First-principles data

1. Mg6PtIn in R-3m: r²SCAN unit-cell volume (hexagonal axes) 465.8 Å³, number of atoms in the cell 24
2. Cs2PbI2Cl2 in I4/mmm: PBE volume of the unit cell 646.8 Å³, number of formula units Z 2